- CoRu7 [P-6m2]: r²SCAN slope of ln(magnetic moment) vs. ln(volume) 4.40, hydrostatic bulk modulus 311 GPa
- SrBa3Ge2O8 [P-3m1]: GW (G0W0@r2SCAN) calculated band gap Eg 6.68 eV
- NiBi2O6 [P42/mnm], at T = 300 K: r2SCAN+U lattice thermal conductivity κL in the a direction 11 W/m·K, κL,b 11 W/m·K, lattice part of the thermal conductivity along c 11 W/m·K
- DySrRbCl6 [P-31c]: HSE06 (remark: 4f levels left out) calculated direct gap Eg^dir 6.97 eV
- Ti2O9P2 [C2/m]: r²SCAN average phonon frequency of the Ti atoms 316 cm⁻¹, average phonon frequency of the P atoms 638 cm⁻¹, average phonon frequency of the O atoms 510 cm⁻¹
- NbLi2O3 [C2/m]: r²SCAN elastic stiffness constant C11 273 GPa, elastic stiffness constant C12 96.7 GPa, elastic stiffness constant C13 25.2 GPa, elastic stiffness constant C22 270 GPa, elastic stiffness constant C23 36.9 GPa, elastic stiffness constant C33 211 GPa
- InScS2 [P63/mmc], -4.5% isotropic strain within the (0001) plane: HSE06 mean atomic volume 21.0 Å³/atom
- ordered BaSe0.75S0.25 [Cmmm]: r2SCAN+rVV10 bandgap pressure coefficient αP -37.2 meV/GPa, calculated volumetric deformation potential of the energy gap 1.56 eV, calculated direct-gap volume deformation potential aV 1.56 eV, hydrostatic bulk modulus 42.0 GPa
- CuYBaTe3 [Cmcm], H(i): r2SCAN+rVV10 with HSE06 band edges zero-phonon line for hole capture in charge state 0 0.66 eV, relaxation energy E_rel (hole capture, initial charge 0) 0.57 eV
- Cu2V [P6/mmm]: r²SCAN 3d-projected electron count per V site in the occupied bands 4.1, centroid of the occupied V 3d PDOS (EF = 0) -1.68 eV, 3d-projected electron count per Cu site in the occupied bands 9.7, centroid of the occupied Cu 3d PDOS (EF = 0) -3.46 eV
- KGeIO6 [P312]: r²SCAN Vzz(O) 13.7 ×10²¹ V/m², (Vxx − Vyy)/Vzz at the O site 0.63, O quadrupolar coupling magnitude 8.48 MHz, frequency of the uppermost O NQR line 2.39 MHz
- Pd2YZn [P4/mmm]: HSE06 Debye temperature derived from elastic moduli 265.6 K